Formula & Symmetry & Case & Functional & Remark & Result \\
\hline
Ir$_{4}$CoAl$_{5}$ & No. 123 & +2.4% biaxial strain in the (001) plane, other dimensions held & r2SCAN meta-GGA & doubtful: two programs disagree under PBEsol & strain-induced change in total energy 24.41 meV/atom \\
beta-selenium(IV) oxide & - & +1.6% biaxial strain in the (001) plane, other dimensions held & optB88-vdW & - & strain-induced change in total energy 1.525 meV/atom; mean biaxial stress (tension positive) 1.362 GPa \\
HfS3 & Cmcm & +2% biaxial strain in the (010) plane & rev-vdW-DF2 & - & strain-induced change in total energy 7.123 meV/atom; mean biaxial stress (tension positive) 2.800 GPa \\
Au3In & Pmmn & -3% uniaxial strain along [001] & optB88-vdW & doubtful & strain-induced change in total energy 3.495 meV/atom \\
YNiSb & No. 216 & -1.2% biaxial strain in the (001) plane & DFT (PBEsol) & - & strain-induced change in total energy 4.609 meV/atom; mean biaxial stress (tension positive) -2.972 GPa \\
Ti$_{2}$NbAl$_{5}$ & No. 139 & +6.75% shear strain between [100] and [001] & PET-OMat-S (machine-learned potential) & - & strain-induced change in total energy 21.93 meV/atom; τ 6.368 GPa \\
rutile GeO2 & P42/mnm & -2.25% biaxial strain in the (110) plane & DFT (PBEsol) & - & strain-induced change in total energy 20.65 meV/atom; mean biaxial stress (tension positive) -16.38 GPa \\
YPd2Al & P63/mmc & +2% biaxial strain in the (0001) plane & HSE06 hybrid DFT & doubtful & strain-induced change in total energy 7.995 meV/atom \\
hexagonal lanthana & No. 164 & +1.5% shear strain between [1-100] and [0001] & r2SCAN+SOC & - & strain-induced change in total energy 0.741 meV/atom; τ 0.965 GPa \\
AgInSn$_{2}$ & No. 123 & +4.5% shear strain between [100] and [001] & HSE06 hybrid DFT & doubtful & strain-induced change in total energy 2.155 meV/atom \\
2H-tin(IV) sulfide & No. 164 & -0.8% biaxial strain in the (10-10) plane & CHGNet 0.3.0+D3(BJ) (machine-learned potential) & - & strain-induced change in total energy 0.485 meV/atom; mean biaxial stress (tension positive) -0.405 GPa \\
alpha-Ti & P63/mmc & -1% uniaxial strain along [11-20] & GFN1-xTB (tight binding) & - & strain-induced change in total energy 0.696 meV/atom; longitudinal stress in uniaxial tension (+) or compression (−) -1.737 GPa \\